Calculated properties

Task: estimate the HSE06 hybrid DFT result for InGa6P7 (space group I-4m2) (biaxially strained by +2% in the (110) plane, cell otherwise fixed).
Answer: calculated direct band gap 2.058 eV, E(ε) − E(0) 9.537 meV/atom and average in-plane stress (tensile positive) 3.647 GPa

Task: estimate the r²SCAN+D3(BJ) result for ScInAl2O6 (space group Cm).
Answer: calculated direct band gap 4.022 eV